Computed values

| formula | symmetry | functional | result |
|---|---|---|---|
| Ta2TcOs | Fm-3m | r²SCAN | conventional cell volume (Z = 4) 254.1 Å³ |
| antifluorite Ag2Te | Fm-3m | GGA-PBE | conventional cell volume 305.8 Å³; number of formula units Z 4; volume per atom 25.49 Å³ |
| Al1 Hf1 | No. 123 | GGA-PBEsol | conventional cell volume (2 atoms) 36.52 Å³; volume per atom 18.26 Å³ |
| Co | No. 225 | revTPSS | conventional cell volume (4 atoms) 42.01 Å³ |
| Th3Ir4Si4 | Immm | r²SCAN | conventional cell volume (Z = 2) 420.2 Å³ |
| Bi2 In1 Na2 | No. 12 | r²SCAN+rVV10 | conventional cell volume 612.4 Å³; number of formula units Z 4; volume per atom 30.62 Å³ |
| Ge2 Mo1 Si2 Ti3 | No. 25 | HSE | conventional cell volume (Z = 1) 121.4 Å³ |
| Al5 Ru1 | No. 10 | MS-PBEl | conventional cell volume 91.06 Å³; number of formula units Z 1 |
| Ga2IBr | C2/m | r²SCAN+D3(BJ) | conventional cell volume (16 atoms) 552.3 Å³; volume per atom 34.52 Å³ |
| Y3AlSe2 | Immm | DFT-LDA | conventional cell volume (12 atoms) 279.4 Å³ |
| Ba1 Rb1 Sb1 | No. 216 | r²SCAN | conventional cell volume (Z = 4) 536.6 Å³ |
| Al1 As1 In1 Sb1 | No. 160 | PET-OMAD-S (machine-learned potential) | conventional cell volume (hexagonal axes, 12 atoms) 343.0 Å³ |
| B1 C2 W2 | No. 44 | optPBE-vdW | conventional cell volume 95.85 Å³; number of atoms in the cell 10; volume per atom 9.585 Å³ |
| Al1 Tc1 Zr1 | No. 63 | r²SCAN | conventional cell volume (24 atoms) 407.8 Å³; volume per atom 16.99 Å³ |
| Au | Fm-3m | GGA-PBE | conventional cell volume 71.68 Å³; number of atoms in the cell 4 |
| Al9 Co8 Ti13 | No. 160 | r²SCAN | conventional cell volume (hexagonal axes) 1267 Å³; number of formula units Z 3 |
| Ba1 Ca1 O6 Ta2 | No. 121 | MACE-MPA-0 (machine-learned potential) | conventional cell volume 268.5 Å³; number of atoms in the cell 20 |
| Hf2PdO | Cmcm | HSE | conventional cell volume (Z = 4) 239.8 Å³ |
| Ga1 In1 N4 Sn1 Zn1 | No. 6 | r²SCAN | conventional cell volume 107.8 Å³; number of formula units Z 1; volume per atom 13.48 Å³ |
| Ba3 Na1 O12 Sr1 Ta3 | No. 166 | GGA-PBEsol | conventional cell volume (hexagonal axes) 828.7 Å³; number of atoms in the cell 60 |
| CsCl-type LiI | - | GGA-PBEsol | conventional cell volume (2 atoms) 55.31 Å³ |
| Ge1 Se2 Sn1 | No. 11 | rev-vdW-DF2 | conventional cell volume 204.7 Å³; number of formula units Z 2; volume per atom 25.59 Å³ |
| Mo1 S1 Te1 | No. 12 | rVV10 | conventional cell volume (12 atoms) 270.2 Å³ |
| Lu4 O14 Sn3 Zr1 | No. 166 | GGA-PBEsol | conventional cell volume (hexagonal axes, 66 atoms) 824.7 Å³ |
| WAl6Ge | Pm-3 | r²SCAN | conventional cell volume 124.7 Å³; number of atoms in the cell 8; volume per atom 15.59 Å³ |
| La1 N1 Ru2 Sb1 | No. 63 | r²SCAN | conventional cell volume (20 atoms) 360.6 Å³ |
| Ga1 In1 Te2 | No. 166 | SCAN | conventional cell volume (hexagonal axes) 325.5 Å³; number of formula units Z 3 |
| Ir1 Te2 Tl1 | No. 164 | HSE | conventional cell volume 110.7 Å³; number of formula units Z 1 |
| Cl1 Se1 Zr1 | No. 2 | r²SCAN+rVV10 | conventional cell volume (6 atoms) 149.5 Å³ |
| La3 Pd4 Zn4 | No. 71 | HSE | conventional cell volume (22 atoms) 458.0 Å³ |
| Al2 Co1 Ni1 O6 | No. 146 | GGA-PBEsol | conventional cell volume (hexagonal axes, 30 atoms) 259.1 Å³ |
| 3C-SiC | - | TM | conventional cell volume (8 atoms) 81.99 Å³ |